When 2H-AgAlO₂ is calculated with PBEsol, the volume of the conventional unit cell is 87.62 Å³ and the number of formula units Z is 2.